DFT results

Within DFT (r2SCAN), Al₄TiO₈ (C2/m, #12) is found to have a depth of the electron polaron state below the conduction band minimum of 1.51 eV, an electron self-trapping energy of 0.65 eV and a self-trapping energy of a metal- or metalloid-centered electron polaron of 0.65 eV.